Calculated properties

Crystal & Space group & Case & Functional & Remark & Result \\
\hline
L12 CuAu$_3$(100)/rock-salt TbAs(100), lattice match 2 & - & - & r2SCAN+rVV10 & - & interfacial work of separation 1.91 J/m2; minimum interfacial distance 2.71 Å; Φ(film) − Φ(substrate) 0.987 eV \\
ordered IrGe$_{0.25}$Si$_{0.75}$ & Pm & - & r2SCAN & - & real permittivity ε′ at 633 nm 10; imaginary part of the dielectric constant at a wavelength of 633 nm 8.1 \\
CsCuNpS$_3$ & Cmcm & - & r2SCAN+rVV10 & - & highest phonon frequency ω$_{max}$ 336 cm⁻¹; first moment of the normalized phonon density of states 168 cm⁻¹; T$_D$ derived from the average phonon frequency 322 K; width of the widest forbidden frequency range between phonon bands 65 cm⁻¹; zero-point energy 31.2 meV atom⁻¹; specific isochoric heat capacity c$_v$ at T = 298 K 0.264 J/(g K) \\
Br$_6$Cs$_2$KNi & P$\bar{3}$m1 & - & r2SCAN+U+rVV10 & - & Cs 5p PDOS per atom integrated over occupied states 6.0; cesium 5p band centre (filled states only, Fermi level at zero) -6.81 eV; K 3p PDOS per atom integrated over occupied states 6.0; potassium 3p band centre (filled states only, Fermi level at zero) -12.13 eV; Ni 3d PDOS per atom integrated over occupied states 8.3; nickel 3d band centre (filled states only, Fermi level at zero) -3.47 eV \\
TaN(11$\bar{2}$0) (P$\bar{6}$2m)/cubic TiN(100) & - & - & r2SCAN+rVV10 & - & minimum interfacial distance 2.04 Å \\
As$_2$Ba$_2$HgNa$_2$RaS$_2$ & P$\bar{3}$m1 & - & r2SCAN & - & volume per atom 32.3 Å^3/atom \\
MnO$_6$TaZn$_2$ & P1 & - & r2SCAN+U & - & electric field gradient (EFG) V$_{zz}$ at manganese nuclei -2.35 ×10²¹ V/m²; electric field gradient asymmetry η at the manganese nucleus 0.27; magnitude of the Mn quadrupole coupling constant 18.7 MHz; maximum manganese nuclear quadrupole resonance (NQR) frequency 5.54 MHz; electric field gradient (EFG) V$_{zz}$ at tantalum nuclei -15.7 ×10²¹ V/m²; electric field gradient asymmetry η at the tantalum nucleus 0.21 \\
C$_6$NbTi$_5$ & P$\bar{3}$m1 & +3% [0001] uniaxial strain, lateral dimensions fixed & PET-MAD-S 1.6 (machine-learned potential) & - & softest optical mode frequency at q = 0 (negative if unstable) 99.52 cm⁻¹ \\
Ba5In & P4/mmm & +2.4% biaxial strain in the (100) plane & r2SCAN & - & volume per atom 59.7 Å^3/atom \\
RhTaO4 & Cmmm & - & r2SCAN & - & net magnetic moment μ 0.00 μ_B/atom \\
Zr4NiP & P4/mcc & - & r2SCAN & - & G-modulus 51.9 GPa; elastic modulus (E) 138 GPa; Poisson coefficient 0.33; mass per unit volume 6.78 g/cm3; bulk modulus B 131 GPa; universal anisotropy index A^U 1.0 \\
Ag$_3$S$_2$Se$_2$V & Cmm2 & - & r2SCAN with spin–orbit coupling & The undoped crystal's own electrons and holes change the coefficient by 10 μV/K or more up to 10¹⁸ per cm³ at 600 K and up to 10¹⁹ at 900 K, and the second set's often at heavier doping and lower temperature too. Those values hang on the gap, and on giving electrons and holes the same relaxation time. r2SCAN usually makes a gap too narrow. HSE06 gives these bands a gap of 1.57 eV & thermopower of the undoped material at 600 K assuming DOS-proportional scattering 650 μV K⁻¹; thermopower of the undoped material at 900 K assuming DOS-proportional scattering 455 μV K⁻¹ \\
Cs$_2$KSb & P6$_3$/mmc & temperature: 600, bands: hse06, carriers: holes, doping: 19 & AMSET without the carriers' screening of phonons (r2SCAN's bands fitted to HSE06's, with spin-orbit coupling) & - & AMSET hole drift mobility at T = 600 K 0.0 cm2/V·s; hole drift mobility along the second-best axis at T = 600 K from AMSET 0.0 cm2/V·s; POP share of the total hole scattering rate at 600 K (pure crystal) 92 %; polar optical phonon scattering rate of holes in the pure crystal at 600 K 692.6 per ps; hole drift mobility μ computed using AMSET at a carrier density of 10¹⁹ cm⁻³ and 600 K 0.0 cm2/V·s; AMSET electrical conductivity at 600 K for a hole concentration of 10¹⁹ cm⁻³ 1 S/cm \\
spinel CdIn$_2$Se$_4$ & Fd$\bar{3}$m & neutral Cd antisite on the In site, 28-atom supercell, referenced to the pure elements & r2SCAN+D4 & - & defect formation energy 1.26 eV \\
Sr4Ga3Ge & Pmm2 & - & r2SCAN & metallic, and in good metals electrons carry most of the heat & ratio of bulk to shear moduli (K/G) 1.54; longitudinal sound velocity v$_L$ 3.86 km/s; transverse sound velocity 2.28 km/s; average sound velocity 2.53 km/s; Debye temp. 240 K; minimum lattice thermal conductivity 0.48 W m⁻¹ K⁻¹ \\
H$_4$LaNO$_8$S$_2$ & P2$_1$/m & - & r2SCAN with spin–orbit coupling & - & E$_g$ (r2SCAN+SOC) 5.26 eV \\
C$_{18}$H$_{13}$BrN$_2$O & P$\bar{1}$ & - & HSE06 & - & theoretical minimum direct energy gap 3.74 eV; theoretical electronic band gap E$_g$ with SOC included 3.61 eV \\
Ir$_3$Rh$_2$S$_8$ & C2/m & - & r2SCAN & - & reflectance at a wavelength of 450 nm 42 %; reflectance at a wavelength of 550 nm 42 %; reflectance at a wavelength of 633 nm 42 %; reflectance at a wavelength of 650 nm 43 % \\
Al$_2$Ba$_3$O$_9$Zr & P$\bar{3}$m1 & - & r2SCAN & - & volume per atom 12.9 Å^3/atom \\
rhombohedral BaBiO$_3$ & - & Cl atom occupying an O lattice site, in the growth environment that most promotes this defect & r2SCAN with HSE06 band edges & further charges may be stable & formation energy (E$_F$ = E$_g$/2) 2.47 eV \\
Y12Ni6Sb & Im-3 & - & r2SCAN & - & E$_f$ -0.41 eV atom⁻¹ \\
ZrSi2-type HfGe$_2$(010)/trigonal HfS$_2$(0001) & - & - & r2SCAN+rVV10 & this method failed a lab check: work of separation & interfacial work of separation 1.09 J/m2 \\
Mg$_3$Pt$_2$ & Immm & - & r2SCAN & - & volume per atom 17.7 Å^3/atom \\
CuLaRh & P$\bar{6}$m2 & - & r2SCAN & - & σ$_{abs}$/V for a small spherical nanoparticle in water at λ = 400–700 nm 13 μm²/μm³; σ$_{abs}$/V for a small spherical nanoparticle in water at λ = 700–1350 nm 4.2 μm²/μm³ \\